Calculated properties

r²SCAN+rVV10 with HSE06 band edges predicts that Fm-3m Au(110) on I41/amd ThCl4(101) (remark: this method failed a lab check: a barrier's change between two metals on one substrate) has an n-type Schottky barrier of 1.77 eV and a p-type Schottky barrier of 3.30 eV.